Calculated properties

compound & method & remark & computed E$_g$ excluding tail states [eV] \\
\hline
Ge$_{34}$Si$_{14}$Se$_{11.4}$S$_{40.6}$ glass & HSE & a learned potential made the glass & 2.291 \\